{"formula": "SrIrCoSi2", "sg": "I-4m2", "xc": "AM05", "unit cell volume [Å³]": 166.8, "number of formula units Z": 2, "volume per atom [Å³]": 16.68}
{"formula": "Sn3Si", "sg": "R3m", "xc": "DFT (r2SCAN)", "unit cell volume (hexagonal axes) [Å³]": 373.9, "number of formula units Z": 3}
{"formula": "RbLi2PuCl6", "sg": "R-3", "xc": "r²SCAN+rVV10", "unit cell volume (hexagonal axes, Z = 3) [Å³]": 883.2}
{"formula": "sodium monophosphide (NaP)", "sg": "P2_12_12_1", "xc": "DFT (r2SCAN)", "unit cell volume (Z = 8) [Å³]": 340.2}